{"compound": "CH3I", "space_group": "P21/c", "method": "PET-OMat-S+D3(BJ) (machine-learned potential)", "remark": "doubtful: it relaxed to a cell whose proportions differ from the given one's by over 8%", "ΔH_f [eV per atom]": -0.22}
{"compound": "Pd3P2S8(0001) deposited on MoSe2(0001)", "method": "r2SCAN+rVV10", "ideal work of separation (W_sep) [J/m²]": 0.128, "shortest distance across the interface [Å]": 3.58, "interface dipole barrier [eV]": -0.0289}
{"compound": "L12 MnPd3", "space_group": "Pm-3m", "system": "(221) surface", "method": "r²SCAN", "workfunction [eV]": 4.59}
{"compound": "Ga4Co2RuY", "space_group": "R-3m", "method": "r²SCAN", "density of states N(E) averaged over approximately E_F ± 0.4 eV [states/eV per atom]": 0.539}
{"compound": "YbMn2Ge2", "space_group": "I4/mmm", "method": "r²SCAN", "electric field gradient (EFG) V_zz at manganese nuclei [×10²¹ V/m²]": 0.65, "asymmetry parameter of the electric field gradient at Mn": 0.00, "abs(C_Q) for Mn [MHz]": 5.17, "highest nuclear quadrupole resonance frequency of manganese [MHz]": 1.55, "electric field gradient (EFG) V_zz at germanium nuclei [×10²¹ V/m²]": 9.23, "asymmetry parameter of the electric field gradient at Ge": 0.00}
{"compound": "TiO2", "space_group": "I41/amd", "system": "carbon–vacancy pair moving on the oxygen sublattice, anatase, neutral", "method": "HSE", "migration energy (E_m) parallel to [0 1 0] [eV]": 2.02, "highest TS energy among impurity hops [eV]": 1.12}
{"compound": "orthorhombic Ca2Si", "space_group": "Pnma", "system": "(101) face, CaSi termination above Ca, from the bulk band edges", "method": "r²SCAN", "surface electron affinity [eV]": 2.61}
{"compound": "α-PbO2-type SnO2", "system": "temperature: 300, grain: 20", "method": "Boltzmann equation in r2SCAN", "direction-averaged lattice contribution to the thermal conductivity at room temperature from Boltzmann transport theory at the r2SCAN level [W/mK]": 28.01, "minimum principal component of κ_ph(300 K) from the BTE at the r²SCAN level [W/mK]": 25.14, "lattice thermal conductivity anisotropy ratio κ_max/κ_min at room temperature (BTE, r2SCAN)": 1.25, "mean relative phonon linewidth at room temperature (BTE, r2SCAN) [%]": 0.70, "relative coherence contribution to the lattice thermal conductivity at room temperature (BTE, r2SCAN) [%]": 0.95, "average lattice thermal conductivity at room temperature for a grain size of 20 nm (r2SCAN) [W/mK]": 7.5, "experiment": "SnO2 (P42/mnm): thermal conductivity 30.3 W/(m K) (ceramic, 311 K, 98% SnO2, bulk density 6.62 g/cm3)"}
{"compound": "Al2Zn2Ti3", "space_group": "Immm", "method": "r²SCAN", "number of 3d electrons per titanium atom in filled states": 3.0, "occupied Ti 3d band center relative to the Fermi level [eV]": -1.30, "number of 3d electrons per zinc atom in filled states": 9.9, "occupied Zn 3d band center relative to the Fermi level [eV]": -7.49, "number of 3p electrons per aluminum atom in filled states": 2.8, "occupied Al 3p band center relative to the Fermi level [eV]": -2.83}
{"compound": "BiInSr", "space_group": "P3m1", "method": "GGA-PBEsol", "remark": "without LO-TO splitting", "top zone-centre optical mode [cm-1]": 123}
{"compound": "La2Cu4InGe3", "space_group": "P-4m2", "method": "r²SCAN", "number of 4p electrons per germanium atom in filled states": 3.2, "occupied Ge 4p band center relative to the Fermi level [eV]": -2.86}
{"compound": "Nb5Ti5Sb6", "space_group": "Amm2", "method": "r²SCAN", "ρλ product along the least favorable axis [×10⁻¹⁶ Ω m²]": 34.5}
{"compound": "TaCr2 in contact with α-Ga2O3(0001)", "method": "r²SCAN", "specific interface energy γ_i [J/m²]": -1.74}
{"compound": "BaSiO3", "space_group": "P212121", "system": "at 6 GPa", "method": "r2SCAN+D4", "theoretical E_g [eV]": 5.83}
{"compound": "Ga2ZnIr4Mg", "space_group": "P4/mmm", "method": "r²SCAN", "ε_1 at 633 nm": 2.8, "ε_2 at 633 nm": 12}
{"compound": "ScRu6P4", "space_group": "P-6m2", "method": "r²SCAN", "Drude plasma energy [eV]": 3.1, "rms Fermi velocity √⟨v_F²⟩ [×10⁶ m/s]": 0.35, "N_↑(E_F) + N_↓(E_F) [per eV per atom]": 0.41, "electron-phonon interaction constant λ_el-ph": 0.45, "electron-phonon coupling parameter for transport": 0.45, "phonon energy ħω where cumulative λ_tr(ω) reaches λ_tr/2 [meV]": 20}